Computed values

Q: What does r²SCAN+rVV10 give for orthorhombic Fr2 Po1 S2 [Cmc2_1]?
A: The distance to the convex hull is 0.0 meV per atom, the density is 6.47 g/cm3 and the ΔEf with SOC is -0.939 eV atom⁻¹.

Q: What does r²SCAN+rVV10 give for monoclinic Cl4 Hg1 Na1 Tl1 [P2_1/m]?
A: The distance to the convex hull is 80 meV per atom, the cohesive energy is 2.62 eV atom⁻¹, the density is 4.88 g/cm3 and the ΔEf with SOC is -1.236 eV atom⁻¹.